DFT results

When PdFeCu3Ni2 (P1) is calculated with PBEsol, the cell volume is 81.04 Å³, the number of atoms in the cell is 7 and the volume per atom is 11.58 Å³.

We ran r2SCAN on Mo3Re (P4/mmm) and found that its cell volume is 61.85 Å³ and its number of formula units Z is 1.

We ran GAM on KNaNb2Se6 (Cmm2) (remark: doubtful: it relaxed to a cell whose proportions differ from the given one's by over 8%) and found that its cell volume is 583.2 Å³ and its number of atoms in the cell is 20.

When HfSiC2 (P3m1) is calculated with PBE, the cell volume (8 atoms) is 106.1 Å³.

When BaPt2O5 (P-1) is calculated with r2SCAN, the cell volume (16 atoms) is 247.0 Å³ and the volume per atom is 15.44 Å³.

We ran PBEsol on Ge3Si (P3m1) and found that its cell volume is 177.1 Å³ and its number of formula units Z is 2.

We ran r2SCAN on ScInN2 (R3m) and found that its cell volume (hexagonal axes) is 360.1 Å³ and its number of formula units Z is 6.

We ran SCAN on Pd6ThO8 (Fm-3m) and found that its cell volume (Z = 4) is 910.8 Å³.

When Ag2NiSn (Fm-3m) is calculated with PBE, the cell volume is 276.9 Å³, the number of formula units Z is 4 and the volume per atom is 17.31 Å³.

When GaAlP2 (I-42d) is calculated with r2SCAN, the cell volume is 326.6 Å³, the number of atoms in the cell is 16 and the volume per atom is 20.41 Å³.

When Ba2CdBiAs (Cmc2_1) is calculated with HSE06, the cell volume (Z = 4) is 726.2 Å³ and the volume per atom is 36.31 Å³.

We ran HSE06 on Sc3InAl2N6 (Pmmm) and found that its cell volume is 127.4 Å³ and its number of formula units Z is 1.